{"compound": "NaAlS2", "space_group": "R-3m", "method": "PBEsol+U", "volume of the unit cell (hexagonal axes, 12 atoms) [Å³]": 254.3}
{"compound": "Sr3Sc2Li2O5Se2", "space_group": "I4/mmm", "method": "MACE-MPA-0 (machine-learned potential)", "cell volume V [Å³]": 471.3, "number of atoms in the cell": 28}